We ran DFT (r2SCAN) on Ag4SiGeSe2Te4 (space group Cm) and found that its energy of mixing from Ag2GeSeTe2 and Ag2SiSeTe2 in the Cmc21 structure is -1.265 meV/atom.